DFT results

tetragonal perovskite KNbO3 was studied in GGA-PBEsol, where its conventional cell volume (5 atoms) equals 63.96 Å³.
Within r²SCAN, Y3Pd2Al (P4/mmm) is found to have a conventional cell volume of 133.4 Å³ and a number of formula units Z of 1.
Sb2AlP3 (I-4m2) was studied in DFT-LDA, where its conventional cell volume equals 292.5 Å³ and its number of atoms in the cell equals 12.
Within SevenNet-l3i5 (machine-learned potential), In2Ga2N3Sb (P1) is found to have a conventional cell volume of 149.7 Å³ and a number of atoms in the cell of 8.
Sc5Sb3PSe (Cm) was studied in PET-OMat-S (machine-learned potential), where its conventional cell volume (20 atoms) equals 463.8 Å³.
ordered In0.25Al0.75P (Pmm2) was studied in SevenNet-l3i5 (machine-learned potential), where its conventional cell volume (8 atoms) equals 176.9 Å³.
ordered Sn0.25Si0.75O2 (Cmmm) was studied in DFT-LDA, where its conventional cell volume (24 atoms) equals 208.7 Å³ and its volume per atom equals 8.697 Å³.
Li7Ag (Cmmm) was studied in r²SCAN, where its conventional cell volume equals 294.1 Å³, its number of formula units Z equals 2 and its volume per atom equals 18.38 Å³.
Within r²SCAN, Be2ZnH6 (C222) is found to have a conventional cell volume of 179.3 Å³ and a number of atoms in the cell of 18.
Zn5CdSiO8 (Immm) was studied in GGA-PBEsol, where its conventional cell volume (Z = 2) equals 317.1 Å³ and its volume per atom equals 10.57 Å³.
Within rev-vdW-DF2, Pt3Cu (P4/mmm) is found to have a conventional cell volume of 58.06 Å³ and a number of formula units Z of 1.
HfTeSe2S2 (P-1) was studied in rVV10, where its conventional cell volume (12 atoms) equals 309.8 Å³.
Within r²SCAN, KSn2(PO4)3 (R-3c) is found to have a conventional cell volume (hexagonal axes) of 1499 Å³ and a number of atoms in the cell of 108.
VZr2CN2 (P3m1) was studied in GGA-PBE, where its conventional cell volume (Z = 1) equals 67.45 Å³.
ScGa2AlO6 (R3) was studied in SevenNet-l3i5 (machine-learned potential), where its conventional cell volume (hexagonal axes, 30 atoms) equals 306.6 Å³.
ScPtAl (P-62m) was studied in r²SCAN, where its conventional cell volume (9 atoms) equals 157.8 Å³.
NbAs2 (C2/m) was studied in r²SCAN, where its conventional cell volume equals 218.6 Å³ and its number of atoms in the cell equals 12.
Within r2SCAN+U, CdZnNi2F8 (Cmmm) is found to have a conventional cell volume of 293.3 Å³, a number of formula units Z of 2 and a volume per atom of 12.22 Å³.
Within r²SCAN, Chevrel-phase DyMo6Se8 is found to have a conventional cell volume (hexagonal axes, 45 atoms) of 924.3 Å³.
Within DFT-LDA, CsLaO2 (P4mm) is found to have a conventional cell volume (4 atoms) of 82.51 Å³.
Within r²SCAN, BaNiO2 (Fdd2) is found to have a conventional cell volume (32 atoms) of 485.1 Å³ and a volume per atom of 15.16 Å³.
Within SevenNet-l3i5 (machine-learned potential), Ba3ZrPbSnO9 (Amm2) is found to have a conventional cell volume (Z = 2) of 465.5 Å³.
Within r²SCAN, NiPd3Cu2Sn2 (Pmmm) is found to have a conventional cell volume (16 atoms) of 236.9 Å³.
Within GGA-PBEsol, La3IrPt2 (C2/m) is found to have a conventional cell volume of 605.7 Å³ and a number of formula units Z of 4.
ZrTe (R-3m) was studied in r²SCAN, where its conventional cell volume (hexagonal axes) equals 941.8 Å³, its number of formula units Z equals 18 and its volume per atom equals 26.16 Å³.
Within PET-OMat-S (machine-learned potential), HfVN2 (Pmmn) (remark: not the ground state) is found to have a conventional cell volume (8 atoms) of 83.56 Å³.
Within r²SCAN, GaAsO3 (Cm) is found to have a conventional cell volume (10 atoms) of 124.8 Å³ and a volume per atom of 12.48 Å³.
GaAl2As3 (P3m1) was studied in r2SCAN+rVV10, where its conventional cell volume equals 136.1 Å³ and its number of formula units Z equals 1.
KRb3Cd2Cl4Br4 (Amm2) was studied in GGA-PBEsol, where its conventional cell volume equals 896.7 Å³ and its number of formula units Z equals 2.
Within B1WC, ScAl4Sb5 (I-4) is found to have a conventional cell volume of 601.9 Å³, a number of formula units Z of 2 and a volume per atom of 30.10 Å³.
Within PET-OMAD-S (machine-learned potential), Ba4Zn (I4/mmm) is found to have a conventional cell volume of 469.9 Å³, a number of formula units Z of 2 and a volume per atom of 46.99 Å³.
Within GGA-PBEsol, Ru4AlSi3 (Im-3m) is found to have a conventional cell volume (16 atoms) of 198.6 Å³.